DFT results

With r2SCAN+rVV10, we obtain for rhombohedral ordered K2Se0.5S0.5 (R-3m, no. 166) a density-of-states mass of conduction electrons of 0.35 m_e, a Nc at 300 K of 5.3e+18 cm⁻³, a CB1–CB2 separation of 2.01 eV, a mh* of 13 m_e, a m*_DOS,h of 21 m_e and an effective density of states in the valence band at 300 K of 2.4e+21 cm⁻³. With r2SCAN+U, we obtain for triclinic CuGe4Lu2O12 (P-1, no. 2) a first-neighbor distance r(Ge–O) of 1.73 angstrom, a first-neighbor distance r(Cu–O) of 1.96 angstrom and a first-neighbor distance r(Lu–O) of 2.20 angstrom.